Simulation summary

At the PBE0 level, aluminium orthoborate (AlBO3) (C2/c, monoclinic) shows a magnetic moment of 0.00 μB/formula unit.